First-principles data

compound & space group & method & unit-cell volume [Å³] & number of formula units Z \\
\hline
MgGeF6 (magnesium hexafluorogermanate) & P-31c & SevenNet-0 (machine-learned potential) & 194.3 & 2 \\